Simulation summary

compound; space group; functional; result
Ta-Fe-Pt compound TaFePt6; P4/mmm, No. 123; r²SCAN; maximum local spin magnetic moment μ_spin within a sphere 3.58 Bohr magnetons
Ca3Fe4Ga4; I-43m; r²SCAN; "maximum local spin magnetic moment μ_spin within a sphere 2.64 Bohr magnetons; energy difference E_non-AM − EAM between the most stable non-altermagnetic and altermagnetic orders -149 meV per magnetic atom"